First-principles data

the Sr-Ni-In compound Sr3Ni4In4 [I-43m, cubic] was studied in r2SCAN, with independent particles, where its film k at 365 nm equals 2.13 and its thin-film refractive index (n) at λ = 365 nm equals 1.95.

Within r2SCAN, with independent particles, BaAlSi [P4/nmm] is found to have a film k at 365 nm of 2.92 and a thin-film refractive index (n) at λ = 365 nm of 2.66.

NbW2GeSi5 [I4mm] was studied in r2SCAN, with independent particles, where its film k at 365 nm equals 2.52 and its thin-film refractive index (n) at λ = 365 nm equals 4.08.

Within r2SCAN+U with the gap of HSE06, with independent particles, La2ZnNiO6 [R-3] is found to have a film k at 365 nm of 2.20 and a thin-film refractive index (n) at λ = 365 nm of 2.79.

MgGa [I41/a] was studied in r2SCAN, with independent particles, where its film k at 365 nm equals 4.13 and its thin-film refractive index (n) at λ = 365 nm equals 1.23.

beryllium cadmium tin arsenide (BeCdSn2As4) [I-42m, tetragonal] was studied in r2SCAN+rVV10 with the gap of HSE06, with independent particles, where its film k at 365 nm equals 1.26 and its thin-film refractive index (n) at λ = 365 nm equals 3.77.